Si3As4 (#215) by the RPA on formation and cohesion (on r2SCAN's orbitals) => ΔEf^RPA -0.04 eV/atom